Computed values

1. OsB₂ on top of 3C-SiC (110): r²SCAN interface energy 2.46 J/m²
2. KZnPuTe₃ (#63): r2SCAN+rVV10 mean Bader charge (K) 0.82 e, mean Bader charge (Zn) 0.51 e, mean Bader charge (Pu) 1.59 e, mean Bader charge (Te) -0.97 e
3. Na₂PtSe₂ (#36), uniaxial strain ε = +1.2% along [010]: GW (G0W0 from r2SCAN) theoretical band gap 2.09 eV
4. BaCa2P2 (P-3m1): AFQMC cohesive energy 3.784 eV/atom
5. Ni₄CrSe₈ (#216): GGA-PBEsol (remark: not the ground state) formation energy -0.26 eV/atom
6. SrZr(BO₃)₂ (#148): r²SCAN mean phonon frequency (Sr) 121 cm-1, mean phonon frequency (Zr) 223 cm-1, mean phonon frequency (B) 897 cm-1, mean phonon frequency (O) 484 cm-1
7. Y₄RuGa₁₂ (#229): r²SCAN electrons per atom (filled shells, Ga 4p) 2.0, band centre from the Fermi level (filled shells, Ga 4p) -3.20 eV
8. CuGa₅Se₈ (#111), temp. 600 K: r²SCAN median free path (heat carriers) 45 nm, median speed (heat carriers) 2.0 km/s, median lifetime (heat carriers) 20 ps
9. kappa-phase Zr₉Mo₄Co: r²SCAN (remark: metallic, and in good metals electrons carry most of the heat) bulk over shear modulus 3.58, longitudinal sound speed 4.98 km/s, transverse sound speed 2.25 km/s, mean sound speed 2.54 km/s, Debye temperature 278 K, minimum lattice thermal conductivity 0.71 W/(m K)
10. In₂Al₃P₂Sb₃ (#160): HSEsol theoretical band gap 0.26 eV
11. Mg₃CdS₄ (#215): r²SCAN highest phonon frequency 412 cm-1, highest longitudinal phonon frequency at gamma 412 cm-1, mean phonon frequency 230 cm-1, Debye temperature of the mean phonon frequency 441 K, widest phonon gap 18 cm-1, zero point energy 42.8 meV/atom
12. Bi on top of CdSe (0001̄): r2SCAN with HSE06 band edges (remark: this method failed a lab check: a barrier's change between two contacts on one III–V crystal; this method failed a lab check: a barrier's change between two nitrides or other such compounds on Si or Ge) electron barrier 0.29 eV, hole barrier 1.13 eV
13. ZrV₄S₈ (#194): r²SCAN hole mass (in the ab plane) 2.1 m_e, hole mass (along c) 4.0 m_e
14. Ti₆PtSb (#200): r²SCAN states at the Fermi level 0.74 per eV per atom
15. Rb₃InS₃ (#12): r2SCAN+rVV10 mean on site force constant (Rb) 30 N/m, mean on site force constant (In) 174 N/m, mean on site force constant (S) 88 N/m
16. CrMn₃P₄ (#6): r²SCAN log moment slope with log volume 1.73
17. AuCrS2 (R-3m), at 600 K: r²SCAN lattice thermal conductivity within one 100 nm grain (a) 6.4 W/(m K), lattice thermal conductivity within one 100 nm grain (b) 6.4 W/(m K), lattice thermal conductivity within one 100 nm grain (c) 5.9 W/(m K)
18. C₆H₆CoN₈O₄ (#15): r2SCAN+rVV10 bulk modulus 30 GPa
19. SrGe₂Se₃ (#164): HSE mean electron effective mass 0.20 m_e
20. C₁₂H₂₄Br₂FeN₂₄O₆ (#2): r2SCAN+rVV10 elastic constant (C45) 2.6 GPa, elastic constant (C46) -1.4 GPa, elastic constant (C56) -0.4 GPa
21. Cs₄USe₄ (#121): r2SCAN+rVV10 field gradient Vzz (Cs) 6.52 ×10²¹ V/m², field gradient's asymmetry (Cs) 0.31, quadrupole coupling size (Cs) 0.540 MHz, highest NQR line (Cs) 0.115 MHz, field gradient Vzz (Se) -6.16 ×10²¹ V/m², field gradient's asymmetry (Se) 0.51
22. LiTmSiO₄ (#62): r²SCAN elastic constant (C44) 45.9 GPa, elastic constant (C55) 55.0 GPa, elastic constant (C66) 58.3 GPa
23. amorphous SiO2/HfO2 with an oxide layer of 50% Ga and 50% Te: r²SCAN (remark: a learned potential made the glass) threshold shift -0.413 V, added thickness 2.85 Å, energy per cation from its crystalline oxide -0.066 eV
24. Sr₅Se₇ (#2): r2SCAN and r2SCAN+rVV10 electronic permittivity 5.20, ionic permittivity 6.64, refractive index 2.28, birefringence 0.441, reflectance below the gap 0.152, electronic polarisability 52.5 Å³ per formula unit
25. Fe2Ni (P-3m1): r²SCAN states at the Fermi level per eV per atom of its element (Fe 3d) 0.84, states at the Fermi level per eV per atom of its element (Ni 3d) 0.84
26. RhTaO₄ (#13): r²SCAN mean Bader basin volume (Rh) 11.7 Å³, mean Bader basin volume (Ta) 9.2 Å³, mean Bader basin volume (O) 11.3 Å³
27. YHfNi₂P₂ (#194): r²SCAN formation energy -1.24 eV/atom
28. rock-salt ThS: r²SCAN states at the Fermi level per eV per atom of its element (Th 6d) 0.67, states at the Fermi level per eV per atom of its element (Th 5f) 0.45, states at the Fermi level per eV per atom of its element (S 3p) 0.036
29. Dy3PbC (Pm-3m): r²SCAN field gradient Vzz (Pb) 0.00 ×10²¹ V/m², field gradient Vzz (C) 0.00 ×10²¹ V/m²
30. SrHg₂O₂Cl₂ (#14): r²SCAN formation energy -1.49 eV/atom
31. Mg₂CdPt₃Zn₂ (#71): SevenNet-0 (machine-learned potential) lowest optical phonon at the zone centre (negative if imaginary) 55.76 cm⁻¹
32. Ga₂AsP (100) [zincblende (110)] on top of Ba₃P₁₄ (010): r2SCAN+rVV10 with HSE06 band edges valence offset (film less substrate) 1.49 eV, conduction offset (film less substrate) 0.82 eV